DFT results

Sc3Ge4 (Cmcm) by DFT-r2SCAN => closest Ge–Ge contact distance 2.54 Å, shortest Sc–Ge bond length 2.72 Å
Cu3PSe2S2 (Pmn21) by DFT-r2SCAN => wavenumber of the most intense Raman band 288 cm⁻¹, area fraction of the most intense Raman line in per cent 37, scattering efficiency of the most intense Raman band 29000 ×10⁻⁹ per cm per sr, spectrally integrated Raman efficiency (all bands) 79000 ×10⁻⁹ per cm per sr, average electronic dielectric constant 10.19
BaCuZnAs2 (I-4m2) by SevenNet-l3i5 (machine-learned potential) => minimum optical phonon frequency ω_min at the Γ point (imaginary modes negative) -29.44 cm⁻¹
Hf2ZrGa3Al6 (Fmmm), biaxially strained by +0.8% in the (001) plane by r2SCAN+SOC => volume 17.4 Å^3/atom